Simulation summary

PET-OMat-S (machine-learned potential) predicts that hexagonal AlNb4GeC2 (space group P-6m2) has a unit-cell volume of 117.7 Å³, a number of formula units Z of 1 and a volume per atom of 14.72 Å³.

PET-OMat-S (machine-learned potential) gives orthorhombic AlCaLiAs2 (space group Pmmm) a cell volume V of 134.7 Å³ and a number of atoms in the cell of 5.

LDA gives zinc blende GaN a unit cell volume (8 atoms) of 89.81 Å³.

r²SCAN predicts that CdBiS2Br (space group C2/m) has a conventional cell volume of 508.7 Å³ and a number of atoms in the cell of 20.